First-principles data

We ran DFT (r2SCAN) on orthorhombic Pt-Cu-Zn compound PtCu₃Zn₄ (Pmma) and found that its unscreened plasma frequency is 6.91 eV, its √⟨v_F²⟩ is 9.14 ×10⁵ m/s, its ρ·λ is 9.89 ×10⁻¹⁶ Ω m², its minimum unscreened plasma frequency is 6.55 eV, its largest intraband plasma frequency is 7.33 eV and its resistivity × MFP along the best axis is 9.19 ×10⁻¹⁶ Ω m².
When Y6Zn2Sb (Immm) is calculated with DFT (r2SCAN), the unscreened plasma frequency is 1.48 eV, the √⟨v_F²⟩ is 2.04 ×10⁵ m/s, the ρ·λ is 49.4 ×10⁻¹⁶ Ω m², the minimum unscreened plasma frequency is 1.22 eV, the largest intraband plasma frequency is 1.72 eV and the resistivity × MFP along the best axis is 41.8 ×10⁻¹⁶ Ω m².
We ran DFT (r2SCAN) on tetragonal Ba₂RhPt₄Sb₃ (barium rhodium platinum antimonide) (P4̄m2) and found that its unscreened plasma frequency is 3.62 eV, its √⟨v_F²⟩ is 4.55 ×10⁵ m/s, its ρ·λ is 18.3 ×10⁻¹⁶ Ω m², its minimum unscreened plasma frequency is 2.44 eV, its largest intraband plasma frequency is 4.08 eV and its resistivity × MFP along the best axis is 14.8 ×10⁻¹⁶ Ω m².
We ran DFT (r2SCAN) on monoclinic Mg-Sn compound MgSn₄ (P2₁/c) and found that its unscreened plasma frequency is 4.45 eV, its √⟨v_F²⟩ is 7.86 ×10⁵ m/s, its ρ·λ is 21.0 ×10⁻¹⁶ Ω m², its minimum unscreened plasma frequency is 3.08 eV, its largest intraband plasma frequency is 5.32 eV and its resistivity × MFP along the best axis is 15.7 ×10⁻¹⁶ Ω m².
We ran DFT (r2SCAN) on rhombohedral V-W-Cr compound V₂W₃Cr₂ (R3̄m) and found that its unscreened plasma frequency is 5.25 eV, its √⟨v_F²⟩ is 6.01 ×10⁵ m/s, its ρ·λ is 11.4 ×10⁻¹⁶ Ω m², its minimum unscreened plasma frequency is 4.76 eV, its largest intraband plasma frequency is 5.47 eV and its resistivity × MFP along the best axis is 10.5 ×10⁻¹⁶ Ω m².
When Ba6Au5Sb (Immm) is calculated with DFT (r2SCAN), the unscreened plasma frequency is 2.77 eV, the √⟨v_F²⟩ is 3.65 ×10⁵ m/s, the ρ·λ is 25.7 ×10⁻¹⁶ Ω m², the minimum unscreened plasma frequency is 2.47 eV, the largest intraband plasma frequency is 2.94 eV and the resistivity × MFP along the best axis is 21.8 ×10⁻¹⁶ Ω m².
We ran DFT (r2SCAN) on monoclinic Li₃PuTi₂Se₆ (lithium plutonium titanium selenide) (C2/m) and found that its unscreened plasma frequency is 1.10 eV, its √⟨v_F²⟩ is 2.48 ×10⁵ m/s, its ρ·λ is 106 ×10⁻¹⁶ Ω m², its minimum unscreened plasma frequency is 0.40 eV, its largest intraband plasma frequency is 1.62 eV and its resistivity × MFP along the best axis is 49.6 ×10⁻¹⁶ Ω m².
When Mg6CuAg (I4/mmm) is calculated with DFT (r2SCAN), the unscreened plasma frequency is 7.09 eV, the √⟨v_F²⟩ is 11.4 ×10⁵ m/s, the ρ·λ is 11.7 ×10⁻¹⁶ Ω m², the minimum unscreened plasma frequency is 6.64 eV, the largest intraband plasma frequency is 7.30 eV and the resistivity × MFP along the best axis is 11.1 ×10⁻¹⁶ Ω m².
We ran DFT (r2SCAN) on rhombohedral Zn-In-Al compound Zn₂InAl (R3̄m) and found that its unscreened plasma frequency is 9.13 eV, its √⟨v_F²⟩ is 14.1 ×10⁵ m/s, its ρ·λ is 8.84 ×10⁻¹⁶ Ω m², its minimum unscreened plasma frequency is 6.73 eV, its largest intraband plasma frequency is 10.12 eV and its resistivity × MFP along the best axis is 7.29 ×10⁻¹⁶ Ω m².
We ran DFT (r2SCAN) on rhombohedral La-Co-Rh-Pt compound La₆CoRhPt₂ (R3) and found that its unscreened plasma frequency is 2.25 eV, its √⟨v_F²⟩ is 2.68 ×10⁵ m/s, its ρ·λ is 28.9 ×10⁻¹⁶ Ω m², its minimum unscreened plasma frequency is 2.22 eV, its largest intraband plasma frequency is 2.30 eV and its resistivity × MFP along the best axis is 27.1 ×10⁻¹⁶ Ω m².
We ran DFT (r2SCAN) on tetragonal Ca₂PtCu₄Ge₃ (calcium platinum copper germanide) (P4̄m2) and found that its unscreened plasma frequency is 4.99 eV, its √⟨v_F²⟩ is 6.73 ×10⁵ m/s, its ρ·λ is 14.0 ×10⁻¹⁶ Ω m², its minimum unscreened plasma frequency is 2.20 eV, its largest intraband plasma frequency is 5.91 eV and its resistivity × MFP along the best axis is 10.1 ×10⁻¹⁶ Ω m².
We ran r²SCAN+rVV10 on GeNbTe (P4/nmm) and found that its unscreened plasma frequency is 3.29 eV, its √⟨v_F²⟩ is 4.35 ×10⁵ m/s, its ρ·λ is 20.5 ×10⁻¹⁶ Ω m², its minimum unscreened plasma frequency is 1.56 eV, its largest intraband plasma frequency is 3.87 eV and its resistivity × MFP along the best axis is 14.9 ×10⁻¹⁶ Ω m².
We ran DFT (r2SCAN) on orthorhombic Co-Ni-Pt compound Co₄Ni₃Pt (Pmma) and found that its unscreened plasma frequency is 5.43 eV, its √⟨v_F²⟩ is 4.57 ×10⁵ m/s, its ρ·λ is 9.98 ×10⁻¹⁶ Ω m², its minimum unscreened plasma frequency is 5.22 eV, its largest intraband plasma frequency is 5.81 eV and its resistivity × MFP along the best axis is 8.13 ×10⁻¹⁶ Ω m².
When simple cubic bismuth is calculated with r²SCAN+rVV10, the unscreened plasma frequency is 11.85 eV, the √⟨v_F²⟩ is 18.6 ×10⁵ m/s and the ρ·λ is 6.63 ×10⁻¹⁶ Ω m².
When monoclinic Sc₅SiS₅ (C2/m) is calculated with DFT (r2SCAN), the unscreened plasma frequency is 2.89 eV, the √⟨v_F²⟩ is 5.52 ×10⁵ m/s, the ρ·λ is 33.1 ×10⁻¹⁶ Ω m², the minimum unscreened plasma frequency is 2.65 eV, the largest intraband plasma frequency is 3.28 eV and the resistivity × MFP along the best axis is 26.4 ×10⁻¹⁶ Ω m².
When tetragonal Y-Pt-In-Sn compound Y₂Pt₄In₃Sn (P4̄m2) is calculated with DFT (r2SCAN), the unscreened plasma frequency is 4.02 eV, the √⟨v_F²⟩ is 6.36 ×10⁵ m/s, the ρ·λ is 19.9 ×10⁻¹⁶ Ω m², the minimum unscreened plasma frequency is 2.57 eV, the largest intraband plasma frequency is 4.57 eV and the resistivity × MFP along the best axis is 15.2 ×10⁻¹⁶ Ω m².